Fe$_{4}$Pd$_{2}$Pt$_{3}$ [Fmm2, orthorhombic] by r2SCAN+rVV10 (remark: doubtful: it includes the strain energy of another functional's geometry) → mixing energy relative to Fe$_{4}$Pd$_{5}$ and Fe$_{4}$Pt$_{5}$ in the I4/mmm structure -11.03 meV atom⁻¹